When Cd(OH)F (space group P2₁2₁2₁) is calculated with derived from HSE06, and from the study of self-trapping (r2SCAN+rVV10, with the carrier's self-interaction removed), with any spin-orbit correction, the calculated band gap (including any spin-orbit correction) minus the self-trapped hole level depth is 2.46 eV.
When CsSH (space group I4/m) is calculated with derived from HSE06, and from the study of self-trapping (r2SCAN+rVV10, with the carrier's self-interaction removed), with any spin-orbit correction, the calculated band gap (including any spin-orbit correction) minus the self-trapped hole level depth is 3.53 eV.